First-principles data

Within r2SCAN, triclinic Ag13Au2 (P-1) is found to have an energy above hull of 5 meV/atom, a cohesive energy of 2.97 eV/atom, a states at Fermi level of 0.25 per eV per atom, an unenhanced Sommerfeld coefficient of 9.0 mJ/(mol K²), a density of 11.49 g/cm³ and a formation energy with spin-orbit coupling of -0.029 eV/atom. Within r2SCAN, tetragonal Li4Au2CdAl (P-4m2) is found to have an energy above hull of 0.0 meV/atom, a cohesive energy of 2.71 eV/atom, a states at Fermi level of 0.30 per eV per atom, an unenhanced Sommerfeld coefficient of 5.60 mJ/(mol K²), a density of 7.40 g/cm³ and a formation energy with spin-orbit coupling of -0.494 eV/atom. orthorhombic Cu2HgGeTe2S2 (Fmm2) was studied in r2SCAN, where its energy above hull equals 81 meV/atom, its cohesive energy equals 3.04 eV/atom, its states at Fermi level equals 0.02 per eV per atom, its unenhanced Sommerfeld coefficient equals 0.40 mJ/(mol K²), its density equals 6.18 g/cm³ and its formation energy with spin-orbit coupling equals -0.214 eV/atom. Within r2SCAN, cubic MgTiCoNi (F-43m) is found to have an energy above hull of 78 meV/atom, a cohesive energy of 4.16 eV/atom, a states at Fermi level of 0.42 per eV per atom, an unenhanced Sommerfeld coefficient of 3.92 mJ/(mol K²) and a density of 5.90 g/cm³. Within r2SCAN, tetragonal LaCu2Ge2 (P4/nmm) is found to have an energy above hull of 35 meV/atom, a cohesive energy of 4.46 eV/atom, a states at Fermi level of 0.36 per eV per atom, an unenhanced Sommerfeld coefficient of 4.25 mJ/(mol K²) and a density of 7.54 g/cm³. trigonal LaYC (P3m1) was studied in r2SCAN+rVV10, where its energy above hull equals 46 meV/atom, its cohesive energy equals 5.71 eV/atom, its states at Fermi level equals 0.69 per eV per atom, its unenhanced Sommerfeld coefficient equals 4.86 mJ/(mol K²) and its density equals 5.25 g/cm³. Gd7Rh3 (P63mc) was studied in r2SCAN, where its energy above hull equals 0.0 meV/atom, its cohesive energy equals 5.01 eV/atom, its states at Fermi level equals 0.78 per eV per atom, its unenhanced Sommerfeld coefficient equals 18.4 mJ/(mol K²) and its density equals 8.88 g/cm³. Within r2SCAN, rhombohedral BaMgAu4Zn2 (R-3m) is found to have an energy above hull of 110 meV/atom, a cohesive energy of 3.02 eV/atom, a states at Fermi level of 0.35 per eV per atom, an unenhanced Sommerfeld coefficient of 6.64 mJ/(mol K²), a density of 10.65 g/cm³ and a formation energy with spin-orbit coupling of -0.477 eV/atom. Within r2SCAN, Y3ZnC (Pm-3m) is found to have an energy above hull of 59 meV/atom, a cohesive energy of 4.64 eV/atom, a states at Fermi level of 0.47 per eV per atom, an unenhanced Sommerfeld coefficient of 5.55 mJ/(mol K²) and a density of 4.91 g/cm³. Hf2VPd9 (P4/mmm) was studied in r2SCAN, where its energy above hull equals 0.0 meV/atom, its cohesive energy equals 5.21 eV/atom, its states at Fermi level equals 0.24 per eV per atom, its unenhanced Sommerfeld coefficient equals 6.8 mJ/(mol K²), its density equals 12.25 g/cm³ and its formation energy with spin-orbit coupling equals -0.680 eV/atom. Within r2SCAN, tetragonal Sc2Pt9Ag (P4/mmm) is found to have an energy above hull of 22 meV/atom, a cohesive energy of 5.91 eV/atom, a states at Fermi level of 0.89 per eV per atom, an unenhanced Sommerfeld coefficient of 25.1 mJ/(mol K²), a density of 17.19 g/cm³ and a formation energy with spin-orbit coupling of -0.714 eV/atom. tetragonal Y2AuAl (P4/mmm) was studied in r2SCAN, where its energy above hull equals 88 meV/atom, its cohesive energy equals 4.45 eV/atom, its states at Fermi level equals 0.64 per eV per atom, its unenhanced Sommerfeld coefficient equals 6.08 mJ/(mol K²), its density equals 7.08 g/cm³ and its formation energy with spin-orbit coupling equals -0.646 eV/atom.